DFT results

We ran r2SCAN+rVV10 on Ga$_{2}$Sb$_{4}$O$_{9}$ (P-42$_{1}$c, tetragonal) and found that its magnetic moment is 0.00 μB per formula unit.
When W$_{3}$Se$_{2}$S$_{12}$ (P1, triclinic) is calculated with r2SCAN+D4, the magnetic moment per formula unit is 0.00 μB.
We ran r2SCAN+rVV10 on InGa$_{2}$Se$_{4}$ (Imm2, orthorhombic) and found that its M$_{tot}$ is 0.00 μB per formula unit.
When Ca$_{2}$SbBr (I4$_{1}$/amd, tetragonal) is calculated with r2SCAN, the magnetic moment is 0.00 μB per formula unit.
When PbF$_{2}$ (lead difluoride) (P6$_{3}$mc, hexagonal) is calculated with r2SCANh, the M$_{tot}$ is 0.00 μB per formula unit.
We ran r2SCAN+rVV10 on cubic dititanium carbide and found that its net moment is 0.00 μB/formula unit.
When Sr$_{2}$CrCl$_{6}$ (P2$_{1}$/c, monoclinic) is calculated with r2SCAN+U+rVV10, the total magnetic moment per formula unit is 4.00 Bohr magnetons.
When MnVO4 (Imma) is calculated with r2SCAN+U, the total spin moment is 0.00 μB per formula unit.
We ran HSE06 on Au$_{7}$Co (Fm-3m, cubic) (remark: not the ground state) and found that its total magnetic moment per formula unit is 2.11 μB.
We ran r2SCAN+rVV10 on Cd14SnTe16 (P-42m) and found that its total magnetic moment is 0.00 μB/formula unit.
When CuMgNiCoSe4 (P21/m) is calculated with r2SCAN+rVV10 (remark: the magnetic order is undecided), the net moment is 1.1 μB/formula unit.
When Ba(N3)2 (P21/m) is calculated with r2SCAN+rVV10, the magnetic moment per formula unit is 0.00 μB.
We ran r2SCAN on Ga$_{2}$TaO$_{3}$ (Pc, monoclinic) and found that its net moment is 0.00 μB/formula unit.
When Cu$_{2}$BeZn (P4/mmm, tetragonal) is calculated with r2SCAN, the magnetic moment is 0.00 μB/formula unit.
We ran PBEsol on Mn2OsAl3 (P4/mmm) (remark: another spin order may be lower) and found that its net magnetic moment is 4.28 μB/formula unit.
When Zn$_{29}$PtTe$_{24}$S$_{6}$ (C2, monoclinic) is calculated with HSEsol (remark: the magnetic order is undecided), the magnetic moment is 2.00 μB/formula unit.
We ran SOGGA11 on Mo$_{2}$WMn$_{6}$Pt$_{3}$ (C2/m, monoclinic) (remark: another spin order may be lower) and found that its magnetic moment is 4.65 μB per formula unit.
We ran r2SCAN+rVV10 on Sr3Al2As4 (C2/c) and found that its net magnetic moment is 0.00 μB per formula unit.
We ran PBEsol+SOC on YCo$_{2}$Zn (R3m, rhombohedral) (remark: another spin order may be lower) and found that its M$_{tot}$ is 2.10 μB per formula unit.
When chalcopyrite Ga$_{2}$AsP is calculated with r2SCANh, the M$_{tot}$ is 0.00 μB per formula unit.
We ran r2SCAN+rVV10 on rock-salt caesium hydride (Fm-3m, cubic) and found that its net moment per formula unit is 0.00 μB.
We ran r2SCAN on Mg3TiN3 (P63/mmc) (remark: the magnetic order is undecided) and found that its magnetic moment is 1.00 μB/formula unit.
When TlLuTe2 (R-3m) is calculated with r2SCAN+rVV10, the magnetic moment per formula unit is 0.00 μB.
When YbPtO$_{3}$ (Cmcm, orthorhombic) is calculated with r2SCAN, the magnetic moment per formula unit is 0.00 μB.